Calculated properties

We ran DFT (PBEsol) on Sc3Sn [Pm-3m, cubic] and found that its unit-cell volume (4 atoms) is 87.64 Å³.
We ran HSE12s on tetragonal rutile O2Sn and found that its unit-cell volume (Z = 2) is 70.82 Å³.
When In9Nd11Ni4 [Cmmm, orthorhombic] is calculated with r2SCAN meta-GGA, the unit-cell volume is 1235 Å³, the number of atoms in the cell is 48 and the volume per atom is 25.73 Å³.
When BF2KO3Zn2 [R32, rhombohedral] is calculated with DFT (PBEsol) (remark: doubtful), the unit-cell volume (hexagonal axes, Z = 3) is 431.6 Å³ and the volume per atom is 15.98 Å³.
When half-Heusler BiMnPt is calculated with r2SCAN+rVV10, the unit-cell volume (12 atoms) is 256.6 Å³.
We ran r2SCAN meta-GGA on Al4As4InSb [R3m, rhombohedral] and found that its unit-cell volume (hexagonal axes, 30 atoms) is 756.5 Å³.
We ran r2SCAN+SOC on Ga2Ni2Sn [P-3m1, trigonal] and found that its unit-cell volume (Z = 1) is 75.88 Å³.
We ran r2SCAN meta-GGA on YCuW2O8 [P-1] and found that its unit-cell volume (Z = 1) is 154.3 Å³.
We ran DFT-LDA on Ba2PdAgC [P4/mmm] and found that its unit-cell volume (Z = 1) is 126.5 Å³ and its volume per atom is 25.29 Å³.
When Mn2N2Ni [C2/m, monoclinic] is calculated with r2SCAN meta-GGA, the unit-cell volume (Z = 4) is 219.0 Å³.
When InGaAlAs3 [P3m1] is calculated with DFT (PBEsol), the unit-cell volume (6 atoms) is 147.3 Å³.
When AgAu4Ba [F-43m, cubic] is calculated with r2SCAN meta-GGA, the unit-cell volume (Z = 4) is 518.9 Å³.
When lithium niobate-type MgO3Ti is calculated with r2SCAN meta-GGA, the unit-cell volume (hexagonal axes, 30 atoms) is 305.4 Å³.
When zinc-blende SiGe [F-43m] is calculated with revPBE, the unit-cell volume is 182.9 Å³, the number of formula units Z is 4 and the volume per atom is 22.86 Å³.
We ran DFT (PBEsol) on BF4InSe [F-43m, cubic] and found that its unit-cell volume (Z = 4) is 374.2 Å³ and its volume per atom is 13.37 Å³.
When BF6Tl [P2_1, monoclinic] is calculated with r2SCAN+rVV10, the unit-cell volume (16 atoms) is 197.6 Å³.